First-principles data

Calculations on Mg5Se2Te3 (space group I-4m2) (+0.8% uniaxial strain along [001]) with r2SCAN yield a softest optical mode frequency at q = 0 (negative if unstable) of 42.17 cm-1, a mean high-frequency relative permittivity of 4.735, an orientationally averaged refractive index in the long-wavelength limit of 2.176 and a ne − no of 0.005.